First-principles data

When wurtzite-derived Mg2SbN3 (Cmc21) is calculated with r²SCAN, the net magnetic moment is 0.00 μB/formula unit.